Q: What does r2SCAN give for trigonal Li4CaTeI4 (space group #156)?
A: The volume of the unit cell (10 atoms) is 329.7 Å³.

Q: What does r2SCAN give for rhombohedral ZnSnN2 (zinc tin nitride) (space group #160)?
A: The unit-cell volume (hexagonal axes, Z = 3) is 163.1 Å³ and the volume per atom is 13.59 Å³.

Task: estimate the r2SCAN result for cubic inverse perovskite Sr3SiO.
Answer: unit cell volume (Z = 1) 128.2 Å³

Q: What does optB88-vdW give for IrPb (space group P63/mmc)?
A: The unit-cell volume (4 atoms) is 87.26 Å³.